DFT results

| crystal | space group | method | phonon energy below which half of the resistivity at 77 K lies [meV] |
|---|---|---|---|
| AlB2 (aluminum boride) | P6/mmm | r²SCAN | 27 |
| AsPSb2Zr4 | P-3m1 | r²SCAN | 17 |
| CuBe2 intermetallic | Fd-3m | r²SCAN | 18 |
| Mg2PtSi | P63/mmc | r²SCAN | 12 |
| LaMg2Ni intermetallic | Cmcm | r²SCAN | 8.6 |
| padmaite (BiPdSe) | - | r²SCAN | 10 |
| RuSn2 intermetallic | I4/mcm | r²SCAN | 9.4 |
| Pd5Al intermetallic | Pnma | GGA-PBEsol | 14 |